Compound & Symmetry & Method & Result \\
\hline
Zr2S4Br3Cl & #1 & HSE06+D3(BJ) & E_f -1.56 eV per atom \\
La3Al9Ge2 & #71 & r²SCAN & optical dielectric constant (real part, 633 nm) -9.6; imaginary part of the dielectric constant at a wavelength of 633 nm 27 \\